First-principles data

According to r2SCAN, Ir<sub>3</sub>ZnIn<sub>2</sub> [#123] has a partial DOS of Ir 5d states at E<sub>F</sub> per eV and Ir atom of 0.29, a partial DOS of Zn 3d states at E<sub>F</sub> per eV and Zn atom of 0.012, a partial DOS of In 5s states at E<sub>F</sub> per eV and In atom of 0.006 and a partial DOS of In 5p states at E<sub>F</sub> per eV and In atom of 0.072.

At the r2SCAN level, Ir<sub>3</sub>Te<sub>2</sub>Se<sub>6</sub> [#148] shows a partial DOS of Ir 5d states at E<sub>F</sub> per eV and Ir atom of 0.46, a partial DOS of Te 5s states at E<sub>F</sub> per eV and Te atom of 0.098, a partial DOS of Te 5p states at E<sub>F</sub> per eV and Te atom of 0.24 and a partial DOS of Se 4p states at E<sub>F</sub> per eV and Se atom of 0.30.